{"compound": "I3 Np1", "space_group": "P63/m", "method": "HSE06+SOC", "remark": "not the ground state", "total magnetization per formula unit [μ_B]": 3.67}
{"compound": "B6 Ba3 Co8", "space_group": "Fmmm", "method": "PBE", "magnetic moment per formula unit [μB]": 0.00}